Computed values

DFT (r2SCAN) predicts that HfNiCuAl in P-6m2 has a field gradient Vzz (Ni) of -0.60 ×10²¹ V/m², a field gradient's asymmetry (Ni) of 0.00, a quadrupole coupling size (Ni) of 2.34 MHz, a highest NQR line (Ni) of 1.17 MHz, a field gradient Vzz (Cu) of -0.31 ×10²¹ V/m² and a field gradient's asymmetry (Cu) of 0.00.
r²SCAN+U gives CaFe2AmO6 in P2_1 a field gradient Vzz (Ca) of -2.44 ×10²¹ V/m², a field gradient's asymmetry (Ca) of 0.84, a quadrupole coupling size (Ca) of 2.41 MHz and a highest NQR line (Ca) of 0.477 MHz.
DFT (r2SCAN) predicts that Ti2Mo2C3 in C2/m has a field gradient Vzz (Ti) of -4.17 ×10²¹ V/m², a field gradient's asymmetry (Ti) of 0.52, a quadrupole coupling size (Ti) of 24.9 MHz, a highest NQR line (Ti) of 5.18 MHz, a field gradient Vzz (Mo) of -2.09 ×10²¹ V/m² and a field gradient's asymmetry (Mo) of 0.46.
r²SCAN+rVV10 predicts that Sr5Si2As6 in Pbam has a field gradient Vzz (Si) of -1.72 ×10²¹ V/m² and a field gradient's asymmetry (Si) of 0.76.
DFT (r2SCAN) gives V3Se4 in P6_3/m a field gradient Vzz (V) of -3.23 ×10²¹ V/m², a field gradient's asymmetry (V) of 0.60, a quadrupole coupling size (V) of 4.06 MHz and a highest NQR line (V) of 0.837 MHz.
r²SCAN+rVV10 gives Al(OH)2Br·2H2O in C2/c a field gradient Vzz (Al) of -1.48 ×10²¹ V/m², a field gradient's asymmetry (Al) of 0.50, a quadrupole coupling size (Al) of 5.25 MHz, a highest NQR line (Al) of 1.51 MHz, a field gradient Vzz (Br) of -3.01 ×10²¹ V/m² and a field gradient's asymmetry (Br) of 0.78.
DFT (r2SCAN) predicts that Ruddlesden-Popper Ba2ZrO4 has a field gradient Vzz (Ba) of -7.34 ×10²¹ V/m², a field gradient's asymmetry (Ba) of 0.00, a quadrupole coupling size (Ba) of 41.9 MHz, a highest NQR line (Ba) of 21.0 MHz, a field gradient Vzz (Zr) of -1.47 ×10²¹ V/m² and a field gradient's asymmetry (Zr) of 0.00.
DFT (r2SCAN) gives GdFeO3-type BiRhO3 a field gradient Vzz (Bi) of -14.8 ×10²¹ V/m², a field gradient's asymmetry (Bi) of 0.66, a quadrupole coupling size (Bi) of 151 MHz, a highest NQR line (Bi) of 24.2 MHz, a field gradient Vzz (Rh) of -2.93 ×10²¹ V/m² and a field gradient's asymmetry (Rh) of 0.45.
DFT (r2SCAN) gives AgZn3Ga12 in C2/m a field gradient Vzz (Ag) of -3.96 ×10²¹ V/m² and a field gradient's asymmetry (Ag) of 0.53.
DFT (r2SCAN) gives Sr2LuBiO6 in P2_1/c a field gradient Vzz (Sr) of -4.97 ×10²¹ V/m², a field gradient's asymmetry (Sr) of 0.20, a quadrupole coupling size (Sr) of 36.7 MHz, a highest NQR line (Sr) of 6.09 MHz, a field gradient Vzz (Lu) of 2.59 ×10²¹ V/m² and a field gradient's asymmetry (Lu) of 0.48.
DFT (r2SCAN) predicts that LuNiGe2 in Cmcm has a field gradient Vzz (Lu) of 9.39 ×10²¹ V/m², a field gradient's asymmetry (Lu) of 0.15, a quadrupole coupling size (Lu) of 792 MHz, a highest NQR line (Lu) of 169 MHz, a field gradient Vzz (Ni) of -1.45 ×10²¹ V/m² and a field gradient's asymmetry (Ni) of 0.63.
DFT (r2SCAN) predicts that Ce2CoIn8 in P4/mmm has a field gradient Vzz (Co) of -0.33 ×10²¹ V/m², a field gradient's asymmetry (Co) of 0.00, a quadrupole coupling size (Co) of 3.39 MHz and a highest NQR line (Co) of 0.727 MHz.
DFT (r2SCAN) gives NiIr5Ga4 in P4/mmm a field gradient Vzz (Ni) of -3.16 ×10²¹ V/m², a field gradient's asymmetry (Ni) of 0.00, a quadrupole coupling size (Ni) of 12.4 MHz and a highest NQR line (Ni) of 6.19 MHz.
DFT (r2SCAN) predicts that Rb2CuAuF6 in I4/mmm has a field gradient Vzz (Rb) of 0.55 ×10²¹ V/m², a field gradient's asymmetry (Rb) of 0.62, a quadrupole coupling size (Rb) of 1.77 MHz, a highest NQR line (Rb) of 0.941 MHz, a field gradient Vzz (Cu) of -15.0 ×10²¹ V/m² and a field gradient's asymmetry (Cu) of 0.28.
DFT (r2SCAN) gives Ba2Au6GeSi in C2/m a field gradient Vzz (Ba) of -3.39 ×10²¹ V/m², a field gradient's asymmetry (Ba) of 0.00, a quadrupole coupling size (Ba) of 19.3 MHz and a highest NQR line (Ba) of 9.67 MHz.
DFT (r2SCAN) predicts that CaAuIn in P6_3/mmc has a field gradient Vzz (Ca) of 0.03 ×10²¹ V/m², a field gradient Vzz (In) of 27.3 ×10²¹ V/m², a field gradient's asymmetry (In) of 0.00, a quadrupole coupling size (In) of 510 MHz and a highest NQR line (In) of 85.0 MHz.
r²SCAN+rVV10 gives La3FeSb in Pm-3m a field gradient Vzz (La) of 19.4 ×10²¹ V/m², a field gradient's asymmetry (La) of 0.00, a quadrupole coupling size (La) of 96.8 MHz, a highest NQR line (La) of 20.7 MHz, a field gradient Vzz (Fe) of 0.00 ×10²¹ V/m² and a field gradient Vzz (Sb) of 0.00 ×10²¹ V/m².
r²SCAN+U predicts that PbFeCr2F8 in P-1 has a field gradient Vzz (Pb) of -14.4 ×10²¹ V/m², a field gradient's asymmetry (Pb) of 0.92, a field gradient Vzz (Fe) of 16.9 ×10²¹ V/m², a field gradient's asymmetry (Fe) of 0.29, a field gradient Vzz (Cr) of 1.22 ×10²¹ V/m² and a field gradient's asymmetry (Cr) of 0.18.
DFT (r2SCAN) predicts that Ru4Rh2Pt3 in C2/m has a field gradient Vzz (Rh) of -1.34 ×10²¹ V/m² and a field gradient's asymmetry (Rh) of 0.36.
DFT (r2SCAN) gives Sc3RhPt2Ga3 in P-62m a field gradient Vzz (Sc) of 1.54 ×10²¹ V/m², a field gradient's asymmetry (Sc) of 0.75, a quadrupole coupling size (Sc) of 8.18 MHz, a highest NQR line (Sc) of 1.65 MHz, a field gradient Vzz (Rh) of 8.87 ×10²¹ V/m² and a field gradient's asymmetry (Rh) of 0.00.
DFT (r2SCAN) gives Sc8C4O in R-3m a field gradient Vzz (O) of -0.88 ×10²¹ V/m², a field gradient's asymmetry (O) of 0.00, a quadrupole coupling size (O) of 0.546 MHz and a highest NQR line (O) of 0.164 MHz.
r²SCAN+rVV10 gives TlMgCl3 in Pnma a field gradient Vzz (Tl) of -5.49 ×10²¹ V/m², a field gradient's asymmetry (Tl) of 0.14, a field gradient Vzz (Mg) of 0.51 ×10²¹ V/m², a field gradient's asymmetry (Mg) of 0.99, a quadrupole coupling size (Mg) of 2.46 MHz and a highest NQR line (Mg) of 0.653 MHz.
DFT (r2SCAN) predicts that V3Zn3Al in P63/m has a field gradient Vzz (V) of -1.77 ×10²¹ V/m², a field gradient's asymmetry (V) of 0.97, a quadrupole coupling size (V) of 2.22 MHz, a highest NQR line (V) of 0.428 MHz, a field gradient Vzz (Zn) of -4.09 ×10²¹ V/m² and a field gradient's asymmetry (Zn) of 0.15.
DFT (r2SCAN) gives PbCuAsS3 in Pmn21 a field gradient Vzz (Cu) of -1.66 ×10²¹ V/m², a field gradient's asymmetry (Cu) of 0.11, a quadrupole coupling size (Cu) of 8.84 MHz and a highest NQR line (Cu) of 4.43 MHz.